Computed values

Task: estimate the r2SCAN+rVV10 result for C13H15N3O2S [P-1].
Answer: elastic constant (C44) 7.1 GPa, elastic constant (C55) 5.9 GPa, elastic constant (C66) 7.2 GPa, elastic constant (C14) -1.0 GPa, elastic constant (C15) -1.2 GPa and elastic constant (C16) 3.4 GPa

Q: What does r2SCAN+U give for MgMnF4 [C2/c]?
A: The elastic constant (C44) is 42.5 GPa, the elastic constant (C55) is 54.3 GPa, the elastic constant (C66) is 30.8 GPa, the elastic constant (C15) is -1.3 GPa, the elastic constant (C25) is -0.2 GPa and the elastic constant (C35) is -0.8 GPa.

Q: What does r2SCAN+rVV10 give for La4SeS3 [Cmmm]?
A: The elastic constant (C11) is 135 GPa, the elastic constant (C12) is 23.9 GPa, the elastic constant (C13) is 90.7 GPa, the elastic constant (C22) is 203 GPa, the elastic constant (C23) is 24.6 GPa and the elastic constant (C33) is 135 GPa.

Q: What does r2SCAN+rVV10 give for RbBaNbS4 [P21/m]?
A: The elastic constant (C44) is 7.4 GPa, the elastic constant (C55) is 12.5 GPa, the elastic constant (C66) is 5.5 GPa, the elastic constant (C15) is -10.7 GPa, the elastic constant (C25) is -0.9 GPa and the elastic constant (C35) is 0.5 GPa.

Q: What does DFT-r2SCAN give for Cu2InAlS4 [I-42m]?
A: The elastic constant (C11) is 109 GPa, the elastic constant (C12) is 72.8 GPa, the elastic constant (C13) is 66.6 GPa, the elastic constant (C33) is 105 GPa, the elastic constant (C44) is 43.0 GPa and the elastic constant (C66) is 48.5 GPa.

Q: What does DFT-r2SCAN give for cesium dinitramide (CsN3O4) [Pca21]?
A: The elastic constant (C44) is 3.3 GPa, the elastic constant (C55) is 7.9 GPa and the elastic constant (C66) is 4.4 GPa.

Task: estimate the DFT-r2SCAN result for Ba2PN3 [P-1].
Answer: elastic constant (C24) -3.1 GPa, elastic constant (C25) 3.4 GPa, elastic constant (C26) 2.6 GPa, elastic constant (C34) 16.7 GPa, elastic constant (C35) -9.2 GPa and elastic constant (C36) -0.7 GPa

Q: What does DFT-r2SCAN give for In3VO7 [Cmcm]?
A: The elastic constant (C44) is 93.9 GPa, the elastic constant (C55) is 80.5 GPa and the elastic constant (C66) is 23.9 GPa.

Q: What does DFT-r2SCAN give for Gd2W4O15 [P21/c]?
A: The elastic constant (C11) is 84.8 GPa, the elastic constant (C12) is 32.4 GPa, the elastic constant (C13) is 23.0 GPa, the elastic constant (C22) is 108 GPa, the elastic constant (C23) is 46.3 GPa and the elastic constant (C33) is 63.2 GPa.

Task: estimate the r2SCAN+rVV10 result for Hf2TiS6 [C2/m].
Answer: elastic constant (C44) 48.1 GPa, elastic constant (C55) 31.6 GPa, elastic constant (C66) 24.4 GPa, elastic constant (C15) 7.0 GPa, elastic constant (C25) 10.2 GPa and elastic constant (C35) 38.9 GPa

Task: estimate the DFT-r2SCAN result for Sc3Mg2Zn2 [C2/m].
Answer: elastic constant (C11) 132 GPa, elastic constant (C12) 29.3 GPa, elastic constant (C13) 26.6 GPa, elastic constant (C22) 113 GPa, elastic constant (C23) 44.6 GPa and elastic constant (C33) 105 GPa

Q: What does DFT-r2SCAN give for Ti2NiPdSn2 [Pm]?
A: The elastic constant (C46) is 4.5 GPa.

Task: estimate the r2SCAN+rVV10 result for HfNbSe4 [C2/m].
Answer: elastic constant (C46) -12.3 GPa

Task: estimate the DFT-r2SCAN result for La2Be2O5 [C2/c].
Answer: elastic constant (C46) -21.3 GPa

Task: estimate the r2SCAN+U result for γ-cobalt metavanadate.
Answer: elastic constant (C45) -13.6 GPa, elastic constant (C46) 6.1 GPa and elastic constant (C56) -3.7 GPa

Q: What does DFT-r2SCAN give for VSiP [C2/m]?
A: The elastic constant (C44) is 180 GPa, the elastic constant (C55) is 183 GPa, the elastic constant (C66) is 194 GPa, the elastic constant (C15) is 11.5 GPa, the elastic constant (C25) is -8.3 GPa and the elastic constant (C35) is 25.9 GPa.